DFT results

HSE06 run on Al2AsGa3P4 (space group R3m, #160) finished: calculated minimum direct band gap = 2.290 eV
r²SCAN+rVV10 run on P63/m Ti3Se4(10-10) on Pnma YScO3(110) finished: shortest interatomic distance across the interface = 1.86 Å, interfacial dipole energy = 2.09 eV
r²SCAN run on CoNi3Si8 (111) (space group Pm-3m, #221), spin polarisation off finished: electron work function = 4.83 eV
HSE06 run on Br2HK (space group P63/mmc, #194), neutral hydrogen-site vacancy, supercell size: 32 atoms finished: mean radial shift ⟨Δr⟩ of the defect's first neighbours (negative if inward) = -0.277 Å, maximum host-atom displacement = 0.277 Å